- SrLa2S2F4 (I4/mmm): DFT (PBEsol) static dielectric constant ε0 14
- Rb3BS3 (P21/c): r2SCAN and r2SCAN+rVV10 static dielectric constant ε0 7
- triclinic CsTaOBrCl3 (#1): r2SCAN meta-GGA static dielectric constant ε0 6
- Cu2AlO3 (Pmmn): r2SCAN+U+rVV10, with HSE06's ε∞ static dielectric constant ε0 14
- rhombohedral ordered MgSe0.5Te0.5 (#166): SOGGA11 static dielectric constant ε0 16
- corundum-type indium oxide, +1.5% equibiaxial strain in (11-20): DFT (PBEsol) (remark: doubtful) static dielectric constant ε0 14
- urusovite (CuAlO(AsO4)): r2SCAN and HSE06 static dielectric constant ε0 6
- monoclinic niobium pentoxide (Nb2O5) (#12), uniaxially strained by +1.6% along [100]: SOGGA11 (remark: doubtful: it relaxed to a cell whose proportions differ from the given one's by over 8%) static dielectric constant ε0 56; vs measured: unstrained Nb2O5 (amorphous): static permittivity = 40
- tetragonal rubidium lithium vanadium oxide (RbLi2VO4) (#121), lattice fixed to that of KLi2VO4: DFT (PBEsol) static dielectric constant ε0 8
- BAl4As4Sb (I-4m2): r2SCAN meta-GGA (remark: doubtful) static dielectric constant ε0 12
- CsAs3O8 (C2/c): r2SCAN meta-GGA static dielectric constant ε0 8
- cubic sodium bismuth sulfide (Na3BiS4) (#217): DFT (PBEsol) (remark: doubtful: two programs disagree under PBEsol) static dielectric constant ε0 14
- orthorhombic Al5PAsSb3 (#44): r2SCAN meta-GGA (remark: doubtful) static dielectric constant ε0 11
- AgF2 (Cmce): PBEsol+U static dielectric constant ε0 8
- hexagonal potassium magnesium oxide (K6MgO4) (#186): r2SCAN meta-GGA static dielectric constant ε0 9
- Cs2TlTaSe4 (I-42m): r2SCAN+D3(BJ)-ATM static dielectric constant ε0 10
- monoclinic barium silver gold fluoride (BaAgAuF6) (#5): r2SCAN meta-GGA static dielectric constant ε0 9
- monoclinic Ag2ZnGeS4 (#7), lattice fixed to that of Ag2ZnSiS4: DFT (PBEsol) (remark: doubtful) static dielectric constant ε0 10
- hexagonal barium hexagallate (BaGa12O19) (#186): r2SCAN meta-GGA static dielectric constant ε0 13
- orthorhombic strontium thiogallate (SrGa2S4) (#70): r2SCAN meta-GGA static dielectric constant ε0 9; vs measured: static permittivity = 14 (orthorhombic)